DFT results

tetragonal C1 Ni1 Pt1 Sc2 [P4/mmm, #123] was studied in DFT-r2SCAN, where its average Sc Bader charge equals 1.71 e, its average Ni Bader charge equals 0.00 e, its average Pt Bader charge equals -1.76 e and its average C Bader charge equals -1.65 e.
Within DFT-r2SCAN, monoclinic B2 O6 Te1 [P21/c, #14] is found to have an average B Bader charge of 2.42 e, an average Te Bader charge of 3.53 e and an average O Bader charge of -1.40 e.
Within DFT-r2SCAN, monoclinic Ca2 P3 Pa1 [C2/m, #12] is found to have an average Ca Bader charge of 1.46 e, an average Pa Bader charge of 2.03 e and an average P Bader charge of -1.65 e.
Within DFT-r2SCAN, Y2InB2 [Cmmm] is found to have an average Y Bader charge of 1.52 e, an average In Bader charge of -1.05 e and an average B Bader charge of -1.00 e.
cubic Cr1 Mo2 W1 [F-43m, #216] was studied in DFT-r2SCAN, where its average W Bader charge equals -0.29 e, its average Mo Bader charge equals -0.01 e and its average Cr Bader charge equals 0.31 e.
Ni2Cu8Zn [C2/m] was studied in DFT-r2SCAN, where its average Ni Bader charge equals -0.12 e, its average Cu Bader charge equals 0.00 e and its average Zn Bader charge equals 0.27 e.
tetragonal Al3 Au4 Sn1 Sr2 [P-4m2, #115] was studied in DFT-r2SCAN, where its average Sr Bader charge equals 1.43 e, its average Au Bader charge equals -1.88 e, its average Al Bader charge equals 1.49 e and its average Sn Bader charge equals 0.20 e.
tetragonal Co1 Er1 In5 [P4/mmm, #123] was studied in DFT-r2SCAN, where its average Er Bader charge equals 1.39 e, its average Co Bader charge equals -0.49 e and its average In Bader charge equals -0.18 e.
HfTi2NiPd3As4 [Pm] was studied in DFT-r2SCAN, where its average Hf Bader charge equals 1.73 e, its average Ti Bader charge equals 1.48 e, its average Ni Bader charge equals -0.08 e, its average Pd Bader charge equals -0.49 e and its average As Bader charge equals -0.78 e.
orthorhombic C7 Lu5 Re2 [Cmmm, #65] was studied in DFT-r2SCAN, where its average Lu Bader charge equals 1.72 e, its average Re Bader charge equals 0.51 e and its average C Bader charge equals -1.37 e.
Within DFT-r2SCAN, TiPtCu2Zn [P21/m] is found to have an average Ti Bader charge of 1.47 e, an average Pt Bader charge of -1.29 e, an average Cu Bader charge of -0.16 e and an average Zn Bader charge of 0.13 e.
Within DFT-r2SCAN, orthorhombic Ba1 In2 Sr1 [Pmm2, #25] is found to have an average Ba Bader charge of 1.07 e, an average Sr Bader charge of 1.28 e and an average In Bader charge of -1.17 e.
monoclinic Li3 Mg2 S6 Sb1 [C2/m, #12] was studied in DFT-r2SCAN, where its average Li Bader charge equals 0.90 e, its average Mg Bader charge equals 1.70 e, its average Sb Bader charge equals 1.80 e and its average S Bader charge equals -1.32 e.
orthorhombic Ca3 Sc1 Se4 [Cmmm, #65] was studied in DFT-r2SCAN, where its average Ca Bader charge equals 1.46 e, its average Sc Bader charge equals 1.68 e and its average Se Bader charge equals -1.51 e.
orthorhombic Ba1 Pt2 Zn3 [Cmcm, #63] was studied in DFT-r2SCAN, where its average Ba Bader charge equals 1.26 e, its average Pt Bader charge equals -0.99 e and its average Zn Bader charge equals 0.24 e.
orthorhombic Ba4 Nb14 O23 [Cmmm, #65] was studied in DFT-r2SCAN, where its average Ba Bader charge equals 1.61 e, its average Nb Bader charge equals 1.69 e and its average O Bader charge equals -1.31 e.